Compound & Space group & Method & Remark & Result \\
\hline
HfNb2C3 & P-3m1, no. 164 & r²SCAN & - & cell volume (Z = 1) 69.78 Å³ \\
BiMnO4 & Cmmm, no. 65 & r2SCAN+U & - & unit cell volume (Z = 2) 143.9 Å³ \\
B1 PbSe & - & SCAN & - & volume of the conventional unit cell 233.1 Å³; number of atoms in the cell 8 \\
NaMgBO3 & P-1, no. 2 & SevenNet-0 (machine-learned potential) & - & cell volume (Z = 2) 133.0 Å³ \\
ZnAl2PbO6 & P-6m2, no. 187 & r²SCAN & - & cell volume V (10 atoms) 115.1 Å³; volume per atom 11.51 Å³ \\
LaAgMgIn4 & P4/mmm, no. 123 & GGA-PBEsol & - & unit-cell volume (7 atoms) 172.1 Å³ \\
MoSi2N4 & P63/mmc & r²SCAN & - & volume of the unit cell (Z = 2) 146.2 Å³; volume per atom 10.44 Å³ \\
La4Y2Sb3P & Amm2, no. 38 & r²SCAN & - & cell volume (20 atoms) 605.8 Å³ \\
LiLuPd2 & I4/mmm & r²SCAN & - & unit cell volume (8 atoms) 136.0 Å³ \\
YInGa2O6 & P-3m1, no. 164 & SevenNet-l3i5+D3(BJ) (machine-learned potential) & - & unit cell volume 121.8 Å³; number of atoms in the cell 10 \\
rock-salt CsCl & - & PBE+D3 & - & cell volume V 349.8 Å³; number of formula units Z 4 \\
C4H12Si & Pnma, no. 62 & HSE06+D3 & - & volume of the conventional unit cell 633.2 Å³; number of atoms in the cell 68 \\
BaMnSb2 & I4/mmm, no. 139 & CHGNet 0.3.0 (machine-learned potential) & - & unit cell volume (Z = 4) 489.0 Å³ \\
CoMoSi4 & Cmme & GGA-PBE & - & unit cell volume 309.5 Å³; number of formula units Z 4 \\
CuAgBr2 & P4/mmm, no. 123 & GGA-PBEsol & - & volume of the conventional unit cell (Z = 1) 83.18 Å³; volume per atom 20.79 Å³ \\
Mn6ZnGeC2 & P4/mmm, no. 123 & GGA-PBEsol & - & cell volume 106.9 Å³; number of atoms in the cell 10; volume per atom 10.69 Å³ \\
RuFe2Pt & P4/mmm, no. 123 & GGA-PBE & not the ground state & cell volume V (Z = 1) 54.83 Å³ \\
Al2NAs & P3m1, no. 156 & SCAN & - & conventional cell volume (Z = 1) 63.45 Å³ \\
CrBr3 & Pm-3m & r2SCAN+U & - & unit-cell volume (Z = 1) 129.5 Å³ \\
LaY2In3Se6 & C2/c & HSE & - & unit-cell volume (Z = 4) 1428 Å³ \\
BaTe3 & P-421m, no. 113 & GGA-PBE & - & cell volume V 286.6 Å³; number of formula units Z 2; volume per atom 35.83 Å³ \\
AlBNP & R3m, no. 160 & PBE+D3(BJ) & - & cell volume V (hexagonal axes) 136.3 Å³; number of atoms in the cell 12 \\
BiNbO4 & Pbcn, no. 60 & r²SCAN & - & cell volume V (24 atoms) 340.3 Å³; volume per atom 14.18 Å³ \\
Co2Cu3 & R-3m, no. 166 & EAM (force field) & - & unit-cell volume (hexagonal axes, 15 atoms) 173.4 Å³ \\